Computed values

* EuPtAl2 (R3m): PBEsol+SOC (remark: another spin order may be lower) net moment per formula unit 6.96 μB
* L10 FePd (P4/mmm): DFT (r2SCAN) net moment per formula unit 3.48 μB
* Ta₄C₅ (I4/m): DFT (r2SCAN) (remark: the magnetic order is undecided) net moment per formula unit 0.00 μB
* Cu2MoO4 (R-3): r2SCAN+U net moment per formula unit 0.00 μB
* SrRuO₃ (Imma): PBE+rVV10L net moment per formula unit 1.89 μB
* Ag₂F₅ (P1̄): DFT (r2SCAN) net moment per formula unit 0.00 μB
* K₂NaNi₃O₆ (P1̄): DFT (r2SCAN) net moment per formula unit 0.00 μB
* MoVS₃Te (P3m1): SCAN+rVV10 (remark: another spin order may be lower) net moment per formula unit 0.91 μB
* Mn₄W₃O₁₃ (P4̄3m): DFT (PBE) net moment per formula unit 0.00 μB
* Zr3AlO (Cmcm): DFT (r2SCAN) net moment per formula unit 0.00 μB
* Y₂TiMnGa₂B (Cm): r2SCAN+rVV10 (remark: another spin order may be lower) net moment per formula unit 2.92 μB
* V2Ni3PtSi6 (Fmm2): DFT (PBEsol) (remark: another spin order may be lower) net moment per formula unit 0.51 μB
* Ba₂La₂CuO₃N₂ (Immm): DFT (r2SCAN) net moment per formula unit 0.00 μB
* CaAuSi (P6₃/mmc): r2SCAN+rVV10 net moment per formula unit 0.32 μB
* AgIn₃As₂Te₂ (P4̄m2): r2SCANh net moment per formula unit 0.00 μB
* ZrMn₉O₁₅ (Cm): DFT (r2SCAN) (remark: another spin order may be lower) net moment per formula unit 37.0 μB